Calculated properties

O2 Sm2 Te1 [I4/mmm]
functional: self-consistent phonons (a learned potential corrected by PBEsol, on DFT's structure as the potential relaxed it when warm)
vibrational free energy at 1200 K by SCPH in a potential corrected to PBEsol: -473.3 meV per atom
volume at 1200 K by SCPH in a potential corrected to PBEsol: 20.69 Å³ per atom
anharmonicity σ at 1200 K by SCPH as relaxed by a learned potential corrected to PBEsol: 0.40